First-principles data

With DFT-r2SCAN, we obtain for Ba2RhPdGa6 in R-3m an energy above hull of 34 meV/atom, a cohesive energy of 3.67 eV/atom, a states at Fermi level of 0.35 per eV per atom, an unenhanced Sommerfeld coefficient of 8.3 mJ/(mol K²) and a density of 6.73 g/cm³.

With PBEsol+DMFT, we obtain for C15 ScNi2 an electronic heat capacity coefficient γ of 5.001 mJ/(mol K²).

With r²SCAN+U, we obtain for Ba2Mo3O10 in C2/m a vibrational entropy (50 K) of 34 J/(mol K), a vibrational entropy (100 K) of 102 J/(mol K), a vibrational entropy (200 K) of 231 J/(mol K), a vibrational entropy (298 K) of 336 J/(mol K), a vibrational entropy (600 K) of 561 J/(mol K) and a vibrational entropy (1000 K) of 742 J/(mol K).

Calculations on a (001) film of Ta2W (about 10 Å thick, with V for the outermost Ta) with PBEsol+DMFT yield an electronic heat capacity coefficient γ of 16.944 mJ/(mol K²).